Computed values

rhombohedral graphite (C) (space group R-3m), sheet, 3 layers
functional: rev-vdW-DF2
energy of cleavage: 0.39 J/m^2

CaY5Cu2Zn2 (space group P4/mmm)
functional: r2SCAN
magnetic moment: 0.11 μB per atom

Ag3In (space group P-3m1)
functional: PBEsol
resistivity ρ at 300 K: 5.5 uOhm cm

strontiofluorite (strontium fluoride), (110) biaxial strain, ε = +1.5%
functional: GW (G0W0 from PBEsol)
computed minimum vertical band gap: 10.25 eV